DFT results

PbTcCl6 (C2/m, no. 12)
functional: r2SCAN+rVV10
hole mass (at 3° from c): 0.73 m_e
hole mass (along b): 4.6 m_e
hole mass (at 3° from the normal to the bc plane): 14 m_e

Cd5HgSe4Te2 (P3m1), +3% uniaxial strain along [11-20]
functional: Stillinger-Weber (force field)
lowest optical phonon at the zone centre (negative if imaginary): 26.66 cm⁻¹